First-principles data

- monoclinic InAl2SnS6 (C2/c, monoclinic): DFT (r2SCAN) partial DOS of In 5s states at EF per eV and In atom 0.023, partial DOS of In 5p states at EF per eV and In atom 0.009, partial DOS of Al 3p states at EF per eV and Al atom 0.056, partial DOS of Sn 5s states at EF per eV and Sn atom 0.64, partial DOS of Sn 5p states at EF per eV and Sn atom 0.041, partial DOS of S 3p states at EF per eV and S atom 0.18
- tetragonal NpPd2Ge2 (I4/mmm, tetragonal): DFT (r2SCAN) partial DOS of Np 6d states at EF per eV and Np atom 0.63, partial DOS of Np 5f states at EF per eV and Np atom 0.34, partial DOS of Pd 4d states at EF per eV and Pd atom 0.34, partial DOS of Ge 4s states at EF per eV and Ge atom 0.048, partial DOS of Ge 4p states at EF per eV and Ge atom 0.35
- orthorhombic CaRu2 (Cmcm, orthorhombic): DFT (r2SCAN) partial DOS of Ca 3d states at EF per eV and Ca atom 0.20, partial DOS of Ru 4d states at EF per eV and Ru atom 1.33
- orthorhombic Ta6Cr5Ru (Immm, orthorhombic): DFT (r2SCAN) partial DOS of Ta 5d states at EF per eV and Ta atom 0.37, partial DOS of Cr 3d states at EF per eV and Cr atom 0.82, partial DOS of Ru 4d states at EF per eV and Ru atom 0.22